r²SCAN+U gives monoclinic Ba$_3$Mn$_2$RuO$_9$ in C2/m a shear modulus of 57 GPa and a Young's modulus of 144 GPa.

r²SCAN shifted to the HSE06 gap + spin-orbit coupling gives Sr2UO5 in P21/c a refractive index at long wavelengths of 1.91, an electronic permittivity of 3.64, a refractive index at 589 nm of 1.95, a birefringence at long wavelengths of 0.084, a birefringence at 589 nm of 0.085 and a Abbe number of 32.

r2SCAN meta-GGA predicts that orthorhombic ScRuSi$_2$ in Pnma has a field gradient Vzz (Sc) of -2.87 ×10²¹ V/m², a field gradient's asymmetry (Sc) of 0.68, a quadrupole coupling size (Sc) of 15.3 MHz, a highest NQR line (Sc) of 3.11 MHz, a field gradient Vzz (Ru) of -4.03 ×10²¹ V/m² and a field gradient's asymmetry (Ru) of 0.10.

r2SCAN meta-GGA gives monoclinic MnTa$_4$C$_2$S$_4$ in P2/m an elastic constant (C44) of 58.2 GPa, an elastic constant (C55) of 63.6 GPa, an elastic constant (C66) of 98.9 GPa, an elastic constant (C15) of 4.1 GPa, an elastic constant (C25) of -6.1 GPa and an elastic constant (C35) of -6.0 GPa.

r2SCAN meta-GGA gives tetragonal Ti$_2$Ni$_2$Cu$_2$InAl in P$\bar{4}$m2 (remark: metallic, and in good metals electrons carry most of the heat) an electronic thermal conductivity by Wiedemann Franz at 300 K of 21 W/(m K), a bulk over shear modulus of 2.43, a longitudinal sound speed of 5.75 km/s, a transverse sound speed of 2.96 km/s, a mean sound speed of 3.32 km/s, a Debye temperature of 413 K and a minimum lattice thermal conductivity of 1.1 W/(m K).

r2SCAN meta-GGA gives hexagonal RbZnF$_3$ in P6$_3$/mmc an electrons per atom (filled shells, Rb 4p) of 6.0, a band centre from the valence band top (filled shells, Rb 4p) of -7.60 eV, an electrons per atom (filled shells, Zn 3d) of 10, a band centre from the valence band top (filled shells, Zn 3d) of -3.09 eV, an electrons per atom (filled shells, F 2p) of 5.8 and a band centre from the valence band top (filled shells, F 2p) of -2.29 eV.

r²SCAN+rVV10 gives the (011) facet of orthorhombic TlPbI$_3$ in Cmcm (I termination above I and I, from the bulk band edges) a surface electron affinity of 3.93 eV.

r²SCAN+rVV10 gives tetragonal CaLa$_2$MgN in P4/mmm a states at the Fermi level per eV per atom of its element (Ca 3d) of 0.50, a states at the Fermi level per eV per atom of its element (La 5d) of 1.32, a states at the Fermi level per eV per atom of its element (La 4f) of 0.079 and a states at the Fermi level per eV per atom of its element (N 2p) of 0.050.

HSE06 hybrid DFT gives the (001) facet of tetragonal AgZn$_2$GaO$_4$ in I$\bar{4}$2m (a half layer of Zn termination above 2 O, from the bulk band edges) a surface ionization energy of 6.16 eV.

DFT (PBEsol) gives orthorhombic AuPd$_4$In in Cmmm a volume of 15.7 Å³/atom.

r2SCAN meta-GGA predicts that orthorhombic Mg$_2$Pt$_3$Zn in Cmmm has a plasma frequency of 6.71 eV, a rms Fermi velocity of 11.1 ×10⁵ m/s, a resistivity times mean free path of 12.8 ×10⁻¹⁶ Ω m², a lowest plasma frequency of 6.14 eV, a highest plasma frequency of 7.67 eV and a resistivity times mean free path along best axis of 9.78 ×10⁻¹⁶ Ω m².

r²SCAN+rVV10 gives MgIn2SnAs4 in I-42m a volume of 27.7 Å³/atom.

HSE06 + spin-orbit coupling predicts that CdZnGe2P4 in I-4 has a undoped conductivity over relaxation time (a, 900 K) of 9.5e-05 ×10¹⁸ per Ω m s and a undoped conductivity over relaxation time (c, 900 K) of 8.9e-05 ×10¹⁸ per Ω m s.

r²SCAN+rVV10 gives monoclinic CoTa$_2$S$_6$ in C2/m an elastic constant (C11) of 39.6 GPa, an elastic constant (C12) of 11.1 GPa, an elastic constant (C13) of 19.1 GPa, an elastic constant (C22) of 214 GPa, an elastic constant (C23) of 29.8 GPa and an elastic constant (C33) of 183 GPa.

r2SCAN meta-GGA gives SmCo2P2 in I4/mmm (remark: 4f moments left out; the magnetic order is undecided) a net magnetic moment of 0.34 μB/atom.

r²SCAN+rVV10 predicts that trigonal Cs$_3$Ag$_2$PbCl$_9$ in P$\bar{3}$m1 has a states at the Fermi level of 0.31 per eV per atom.